Calculated properties

1. amorphous Si54Mg29Sr12B5 oxynitride with 25% N: r2SCAN+rVV10 (remark: a learned potential made the glass) average distance between bonded atoms 1.968 angstrom, formation energy per atom (E_form) -2.529 eV per atom